Calculated properties

tetragonal InGaSb2 (100) [zincblende (110)]/rutile-type CoF2 (100)
functional: r2SCAN+rVV10 with HSE06 band edges
valence band discontinuity ΔE_v (positive if higher in the film): 2.83 eV
conduction band discontinuity ΔE_c (positive if higher in the film): -2.02 eV

monoclinic Na3AlTe3 (P2_1/c)
functional: r2SCAN+rVV10
distance to the convex hull: 0.0 meV per atom
cohesive energy: 3.05 eV atom⁻¹
volumetric mass density: 3.72 g/cm³
ΔH_f (incl. SOC): -0.950 eV atom⁻¹

monoclinic Rb2Tl2PoO6 (C2/m)
functional: DFT (r2SCAN)
distance to the convex hull: 36 meV per atom
cohesive energy: 3.37 eV atom⁻¹
volumetric mass density: 7.17 g/cm³
ΔH_f (incl. SOC): -1.033 eV atom⁻¹

CrAl2 (Cmcm), neutral Cr vacancy, 48-atom cell
functional: r2SCAN+rVV10
D(E) averaged from about 0.4 eV below to about 0.4 eV above E_F: 0.336 states/eV per atom
near-E_F spin polarization: -2.60 %
net magnetic moment of the simulation cell (spin only): 2.791 Bohr magnetons
max. atomic spin moment m_s: 2.501 Bohr magnetons

monoclinic TiV4Cr (P2_1/m)
functional: DFT (r2SCAN)
saturation magnetic polarisation J_s: 0.014 T
spin polarisation at the Fermi level: 8 %

tetragonal BaZrO3 (I4/mcm), under +6.75% shear between [110] and [001]
functional: DFT (r2SCAN)
elastic strain energy: 18.96 meV per atom
tangential stress: 6.140 GPa

monoclinic CaBiAuSe3 (P2_1/m)
functional: r2SCAN+rVV10
bulk-to-shear modulus ratio: 2.42
longitudinal acoustic velocity: 3.24 km s⁻¹
shear sound velocity: 1.67 km s⁻¹
Debye velocity: 1.87 km s⁻¹
θ_D: 192 K
κ_ph,min: 0.44 W/m·K

orthorhombic Cu3NbSe2S2 (Cmm2), V_Se
functional: r2SCAN with HSE06 band edges
no. of unpaired electrons for defect charge +1: 1
no. of unpaired electrons for defect charge 0: 0.00
no. of unpaired electrons for defect charge -1: 1

trigonal Hf3ZrAs4 (P3m1)
functional: DFT (r2SCAN)
mean atoms-in-molecules (AIM) charge on Hf: 1.69 e
mean atoms-in-molecules (AIM) charge on Zr: 1.62 e
mean atoms-in-molecules (AIM) charge on As: -1.68 e

monoclinic BaSr2RuO6 (P2_1/c)
functional: DFT (r2SCAN)
ρλ figure of merit along the worst transport axis: 245 ×10⁻¹⁶ Ω m²
current spin polarisation P: 100 %

hexagonal Zr2TaZn6 (P6/mmm)
functional: DFT (r2SCAN)
Ta quadrupolar coupling constant C_Q (absolute value): 2933 MHz
frequency of the uppermost Ta NQR line: 629 MHz
V_zz(Zn): 4.72 ×10²¹ V/m²
η_Q(Zn): 0.09
Zn quadrupolar coupling constant C_Q (absolute value): 13.9 MHz
frequency of the uppermost Zn NQR line: 4.17 MHz

monoclinic HfCoZn11 (C2/m)
functional: DFT (r2SCAN)
mean Hf Bader volume: 16.1 Å^3
mean Co Bader volume: 13.0 Å^3
mean Zn Bader volume: 14.1 Å^3

trigonal LiAgTcCl6 (P-31c)
functional: DFT (r2SCAN)
Weiss temperature θ_W: -37 K

rhombohedral RhPuF6 (R-3)
functional: DFT (r2SCAN)
saturation magnetic polarisation J_s: 0.48 T

orthorhombic Cu6AlSi (Pmm2)
functional: DFT (r2SCAN)
remark: metallic, and in good metals electrons carry most of the heat
electronic thermal conductivity at room temperature from the Wiedemann–Franz law (PBEsol): 120 W/m·K
bulk-to-shear modulus ratio: 2.46
longitudinal acoustic velocity: 5.63 km s⁻¹
shear sound velocity: 2.89 km s⁻¹
Debye velocity: 3.24 km s⁻¹
θ_D: 424 K
κ_ph,min: 1.2 W/m·K

tetragonal CdHgS2 (P-4m2), pressure: 4 GPa
functional: DFT-PBEsol
lowest ω_opt(Γ) (< 0 if imaginary): 13.87 cm-1

monoclinic MnAsO4 (P2_1/c)
functional: r2SCAN+U
elastic stiffness constant C11: 128 GPa
elastic stiffness constant C12: 68.5 GPa
elastic stiffness constant C13: 38.5 GPa
elastic stiffness constant C22: 196 GPa
elastic stiffness constant C23: 52.4 GPa
elastic stiffness constant C33: 114 GPa

orthorhombic Ba2HgF6 (Immm)
functional: DFT (r2SCAN)
atomic volume: 17.8 Å³/atom

A-site-ordered perovskite SrCu3Fe4O12
functional: r2SCAN+U
DOS at the Fermi level: 0.21 per eV per atom

tetragonal Er2CdGe2 (P4/mbm)
functional: DFT (r2SCAN)
ρλ figure of merit along the worst transport axis: 39.8 ×10⁻¹⁶ Ω m²

CdAs2 (P41212)
functional: r2SCAN+rVV10
root-mean-square displacement of cadmium along the c axis at 298 K: 0.124 Å
rms vibrational amplitude of cadmium in a direction perpendicular to c at 298 K: 0.130 Å
root-mean-square displacement of arsenic along the c axis at 298 K: 0.112 Å
rms vibrational amplitude of arsenic in a direction perpendicular to c at 298 K: 0.107 Å

BaAu2Si (Pm)
functional: DFT (r2SCAN)
ε″ (interband, 3 eV): 9.2
ε″ (interband, 5 eV): 4.8

tetragonal Lu2Cu2In (P4/mbm)
functional: DFT (r2SCAN)
distance between nearest copper atoms: 2.53 Å
shortest Lu–Cu bond length: 2.83 Å
shortest Cu–In bond length: 2.92 Å

Cs2Rb3TlBr6 (C2/m)
functional: r2SCAN+SOC
valence-band spin splitting: 0.00 meV
valence-band spin-splitting constant: 0.00 eV Å
conduction-band spin splitting: 0.00 meV
spin-splitting parameter α of the conduction band: 0.00 eV Å

triclinic C17H11NdO11 (P-1)
functional: r2SCAN+rVV10
elastic stiffness constant C45: -1.3 GPa
elastic stiffness constant C46: 0.6 GPa
elastic stiffness constant C56: -15.3 GPa

triclinic CuZn3InS5 (P1), (02-1) surface plane, outermost layer CuZn3InS5, subsurface S, from the bulk band edges
functional: hybrid DFT (HSE06)
surface ionization potential: 6.06 eV

monoclinic Ca3V2O8 (C2/m)
functional: hybrid DFT (HSE06)
atomic volume: 13.1 Å³/atom

monoclinic PdPt3Si4 (Pm)
functional: DFT (r2SCAN)
Pd 4d PDOS at E_F (states/eV/Pd atom): 0.17
Pt 5d PDOS at E_F (states/eV/Pt atom): 0.18
Si 3p PDOS at E_F (states/eV/Si atom): 0.19

orpiment (As2S3) (P2_1/c), under biaxial strain of +1% in the (010) plane
functional: HSE06+D3(BJ)
computed electronic band gap: 2.83 eV
lab value: unstrained As2S3 (orpiment, P21/c): band gap = 2.6 eV (approximate)

tetragonal Mn3Ga (I4/mmm)
functional: DFT (r2SCAN)
3d orbital population per Mn atom (occupied states): 5.6
occupied Mn 3d band centre relative to E_F: -3.31 eV
4s orbital population per Ga atom (occupied states): 1.4
occupied Ga 4s band centre relative to E_F: -7.30 eV
4p orbital population per Ga atom (occupied states): 3.1
occupied Ga 4p band centre relative to E_F: -3.33 eV

Pm-3n V3Sb(110) on P21/c As2Se3(010)
functional: r2SCAN+rVV10
shortest nearest-neighbor distance across the interface: 2.37 Å
dipole-induced potential shift at the interface: -1.26 eV

tetragonal Al4AsS3 (I4/mmm), uniaxially strained by +3.6% along [001]
functional: r2SCAN+rVV10
atomic volume: 17.5 Å³/atom